Calculated properties

formula  method  remark  result
face-centered cubic Au(111) on an orthorhombic CsCuO(110) substrate  r²SCAN+rVV10  this method failed a lab check: work of separation  W_sep 0.539 J/m2
cubic BaSnO₃(110) on a wolframite-type ZnWO₄(110) substrate  r²SCAN+rVV10  -  W_sep 1.55 J/m2; minimum interfacial distance 1.81 Å; dipole potential step across the interface -0.689 eV
hexagonal NaO(101̄0) on a cubic RbBr(110) substrate  r²SCAN+rVV10  -  W_sep 0.495 J/m2; minimum interfacial distance 2.75 Å; dipole potential step across the interface -0.656 eV
cubic ZnS(100) on an orthorhombic K₂Se₃(010) substrate  r²SCAN+rVV10  -  W_sep 0.77 J/m2; minimum interfacial distance 2.41 Å; dipole potential step across the interface 2.13 eV
orthorhombic Ti₃B₄(001) on a rhombohedral YOF(0001) substrate  r²SCAN+rVV10  this method failed a lab check: work of separation  W_sep 0.939 J/m2
hexagonal SrIn₂P₂(0001) on a rhombohedral TlBiTe₂(0001) substrate  r²SCAN+rVV10  -  W_sep 0.59 J/m2; minimum interfacial distance 2.86 Å; dipole potential step across the interface 0.82 eV
body-centered cubic V(110) on a cubic InP(110) substrate  r²SCAN+rVV10  this method failed a lab check: work of separation  W_sep 3.23 J/m2
α-Al(110) on a rhombohedral perovskite LaCuO₃(101̄4) substrate  r²SCAN+rVV10  -  W_sep 4.77 J/m2; minimum interfacial distance 1.75 Å; work function difference (film minus the substrate) -2.00 eV
hexagonal MoSe₂(0001) on a trigonal CaMg₂Sb₂(101̄1) substrate  r²SCAN+rVV10  -  W_sep 0.35 J/m2; minimum interfacial distance 2.81 Å; dipole potential step across the interface 0.28 eV
Fm-3m LaP(100) on P-3m1 Hf2N2S(0001)  r²SCAN+rVV10  -  W_sep 1.07 J/m2; minimum interfacial distance 2.57 Å; dipole potential step across the interface -1.19 eV
hexagonal MnBi(101̄0) on a γ-Mg₂GeO₄(110) substrate  r²SCAN+rVV10  this method failed a lab check: work of separation  W_sep 1.31 J/m2
I-4 Ni3P(101) on P212121 As2O5(110)  r²SCAN+rVV10  this method failed a lab check: work of separation  W_sep 1.70 J/m2
cubic SiGe(110) on an orthorhombic GeSe(001) substrate  r²SCAN+rVV10  -  W_sep 1.09 J/m2; minimum interfacial distance 2.37 Å; dipole potential step across the interface 0.487 eV
P4/mmm BaNb4O6(001) on Cmcm NbB(001)  r²SCAN+rVV10  -  W_sep 2.74 J/m2; minimum interfacial distance 2.08 Å; work function difference (film minus the substrate) -0.18 eV
tetragonal Cu₂ZnGeSe₄(001) on a PbFCl-type LaSF(001) substrate  r²SCAN+rVV10  -  W_sep 0.870 J/m2; minimum interfacial distance 2.42 Å; dipole potential step across the interface 0.0320 eV
trigonal La₂O₃(0001) on an orthorhombic BaB₂Se₆(001) substrate  r²SCAN+rVV10  -  W_sep 0.43 J/m2; minimum interfacial distance 2.65 Å; dipole potential step across the interface -0.73 eV
cubic SrTiO₃(110) on an α-GaGeTe(0001) substrate  r²SCAN+rVV10  -  W_sep 0.28 J/m2; minimum interfacial distance 3.03 Å; dipole potential step across the interface 0.12 eV
cubic TaIr₃(100) on a cubic TaC(100) substrate  r²SCAN+rVV10  -  W_sep 3.74 J/m2; minimum interfacial distance 2.02 Å; work function difference (film minus the substrate) 1.53 eV
F-43m GaSb(110) on Aea2 Si2CN4(100)  r²SCAN+rVV10  -  W_sep 0.81 J/m2; minimum interfacial distance 1.93 Å; dipole potential step across the interface -1.15 eV
P63/mmc RhTe(10-10) on P-3m1 PtSe2(0001)  r²SCAN+rVV10  -  W_sep 0.31 J/m2; minimum interfacial distance 3.22 Å; work function difference (film minus the substrate) -0.13 eV
body-centered cubic Nb(110) on an orthorhombic CrSBr(001) substrate  r²SCAN+rVV10  this method failed a lab check: work of separation  W_sep 0.81 J/m2
In(101) on top of rhombohedral trifluoride-type AlF₃(112̄0)  r²SCAN+rVV10  this method failed a lab check: a work of adhesion's change between two substrates  W_sep 0.19 J/m2; interfacial work of adhesion (bounded above by 2γ of the metal) 0.19 J/m2; contact angle θ 129 degrees
tetragonal PbTiO₃(100) on a zinc-blende AgI(110) substrate  r²SCAN+rVV10  -  W_sep 0.34 J/m2; minimum interfacial distance 2.35 Å; dipole potential step across the interface -0.87 eV
Fm-3m BaO(100) on F-43m GaAs(110)  r²SCAN+rVV10  -  W_sep 0.331 J/m2; minimum interfacial distance 3.40 Å; dipole potential step across the interface -0.763 eV